Formula & Space group & Theory & Remark & Result \\
\hline
ZnInAsTe & Pmn21 & r2SCAN+rVV10 & - & unit cell volume (8 atoms) 225.0 Å³ \\
Ca2CdO3 (calcium cadmium oxide) & P-3m1 & DFT-LDA & - & unit cell volume (6 atoms) 76.83 Å³ \\
Sc3Cu3Se4S2 & Cm & HSE06 hybrid DFT & - & unit cell volume 486.0 Å³; number of atoms in the cell 24; volume per atom 20.25 Å³ \\
Sr3CaS4 & Pm-3m & PET-OMAD-S (machine-learned potential) & - & unit cell volume 205.0 Å³; number of atoms in the cell 8 \\
GdLuScH3O3 & Imm2 & HSE06 hybrid DFT & - & unit cell volume (18 atoms) 204.1 Å³ \\
LiZnGaO3 & Cmc21 & HSE06 hybrid DFT & - & unit cell volume (24 atoms) 266.4 Å³ \\
Zr2RhGa intermetallic & Pmmm & DFT (PBEsol) & - & unit cell volume (4 atoms) 70.18 Å³; volume per atom 17.55 Å³ \\
cubic SrSnO3 & Pm-3m & rigid-ion Morse (force field) & - & unit cell volume 67.32 Å³; number of atoms in the cell 5; volume per atom 13.46 Å³ \\
OsSi (osmium silicide) & Pm-3m & DFT-LDA & - & unit cell volume 25.08 Å³; number of atoms in the cell 2 \\
C16H8O10Sc2 & I4122 & r2SCAN+rVV10 & - & unit cell volume 2942 Å³; number of atoms in the cell 144 \\
KLaSn2O6 (potassium lanthanum tin oxide) & P4/mmm & SevenNet-l3i5 (machine-learned potential) & - & unit cell volume (Z = 1) 138.4 Å³; volume per atom 13.84 Å³ \\
WZr2S3Se3 & P3m1 & GFN1-xTB (tight binding) & doubtful: it relaxed to a cell whose proportions differ from the given one's by over 8% & unit cell volume 190.7 Å³; number of atoms in the cell 9; volume per atom 21.19 Å³ \\